Calculations on a Mn_Li center in B1 Li1 O2 in I-42d, tetragonal (in the growth limit that most favours this defect) with r²SCAN with HSE06 band edges (remark: further charges may be stable) yield a defect formation energy E^f for a mid-gap Fermi level of 1.45 eV. With r²SCAN with HSE06 band edges, we obtain for a V_Cd center in ordered Hg0.5Cd0.25Zn0.25S in I-42m, tetragonal (in the growth limit that most favours this defect) a defect formation energy E^f for a mid-gap Fermi level of 1.83 eV.